First-principles data

Crystal & Symmetry & Functional & Conventional cell volume (Z = 4) [Å³] \\
\hline
Al2In2NPAs2 & Amm2 & r²SCAN & 682.6 \\